Computed values

## NbZr₃N₃ (space group Cmcm, orthorhombic)
r2SCAN results
spectral reflectance R(λ) at 450 nm: 49 %
spectral reflectance R(λ) at 550 nm: 53 %
spectral reflectance R(λ) at 633 nm: 53 %
spectral reflectance R(λ) at 650 nm: 54 %

## Al₆ZnPd₅ (space group P2/m, monoclinic)
r2SCAN results
spectral reflectance R(λ) at 450 nm: 49 %
spectral reflectance R(λ) at 550 nm: 48 %
spectral reflectance R(λ) at 633 nm: 46 %
spectral reflectance R(λ) at 650 nm: 47 %

## Sc6Sb5As (space group C2/m)
r2SCAN results
spectral reflectance R(λ) at 450 nm: 45 %
spectral reflectance R(λ) at 550 nm: 43 %
spectral reflectance R(λ) at 633 nm: 44 %
spectral reflectance R(λ) at 650 nm: 44 %

## Nb₆C₂N (space group P3̄m1, trigonal)
r2SCAN results
spectral reflectance R(λ) at 450 nm: 51 %
spectral reflectance R(λ) at 550 nm: 54 %
spectral reflectance R(λ) at 633 nm: 55 %
spectral reflectance R(λ) at 650 nm: 55 %

## Al₂IrFe (space group P4/mmm, tetragonal)
r2SCAN results
spectral reflectance R(λ) at 450 nm: 42 %
spectral reflectance R(λ) at 550 nm: 47 %
spectral reflectance R(λ) at 633 nm: 53 %
spectral reflectance R(λ) at 650 nm: 53 %

## Ru₂MnMg (space group P4/mmm, tetragonal)
r2SCAN results
spectral reflectance R(λ) at 450 nm: 60 %
spectral reflectance R(λ) at 550 nm: 63 %
spectral reflectance R(λ) at 633 nm: 62 %
spectral reflectance R(λ) at 650 nm: 60 %

## Ga₅CuY (space group P4/mmm, tetragonal)
r2SCAN results
spectral reflectance R(λ) at 450 nm: 70 %
spectral reflectance R(λ) at 550 nm: 69 %
spectral reflectance R(λ) at 633 nm: 67 %
spectral reflectance R(λ) at 650 nm: 67 %

## AlCu (space group I4₁/amd, tetragonal)
r2SCAN results
spectral reflectance R(λ) at 450 nm: 64 %
spectral reflectance R(λ) at 550 nm: 73 %
spectral reflectance R(λ) at 633 nm: 79 %
spectral reflectance R(λ) at 650 nm: 80 %

## ScHfZn (space group I4mm)
r2SCAN results
spectral reflectance R(λ) at 450 nm: 49 %
spectral reflectance R(λ) at 550 nm: 50 %
spectral reflectance R(λ) at 633 nm: 52 %
spectral reflectance R(λ) at 650 nm: 52 %

## Ir₂V₅Ta (space group P4̄m2, tetragonal)
r2SCAN results
spectral reflectance R(λ) at 450 nm: 62 %
spectral reflectance R(λ) at 550 nm: 67 %
spectral reflectance R(λ) at 633 nm: 66 %
spectral reflectance R(λ) at 650 nm: 67 %

## TaZr₂Ca₃N₆ (space group C2/m, monoclinic)
r2SCAN results
spectral reflectance R(λ) at 450 nm: 29 %
spectral reflectance R(λ) at 550 nm: 20 %
spectral reflectance R(λ) at 633 nm: 14 %
spectral reflectance R(λ) at 650 nm: 13 %

## Ru₂DyP₂ (space group I4/mmm, tetragonal)
r2SCAN results
spectral reflectance R(λ) at 450 nm: 40 %
spectral reflectance R(λ) at 550 nm: 45 %
spectral reflectance R(λ) at 633 nm: 47 %
spectral reflectance R(λ) at 650 nm: 47 %